Calculated properties

Mn2Au(110) on a NbAs(001) substrate, fit 2 was studied in r2SCAN+rVV10, where its shortest distance across the interface equals 2.69 Å.

SrZnF4(001) on a Sr3BiN(100) substrate was studied in r2SCAN+rVV10 with HSE06 band edges, where its valence band offset (SrZnF4 relative to Sr3BiN) equals -7.16 eV and its conduction band offset (SrZnF4 relative to Sr3BiN) equals -0.230 eV.

O3-NiO2 was studied in r2SCAN+U+rVV10 and r2SCAN+U, where its mean polar LO phonon energy equals 85 meV.

Sm on GaAs(110) was studied in r2SCAN meta-GGA, where its areal energy density of the interface equals -3.02 J/m².